Calculated properties

- NiAs-type ScTe: r²SCAN, harmonic band-edge frequency ratio f_upper/f_lower of the first phononic bandgap calculated with r2SCAN (1 if no gap exists) 1, zero-point energy (r2SCAN) 26.4 meV/atom, vibrational contribution to the entropy at 298 K using the r²SCAN functional 74.2 J/(mol K)
- Sn3Hf5Ba (space group Immm, No. 71): PET-MAD, harmonic, at constant volume, on a structure that the potential relaxed and DFT didn't harmonic phonon heat capacity at 298 K calculated with a machine-learned potential 219.6 J/(mol K)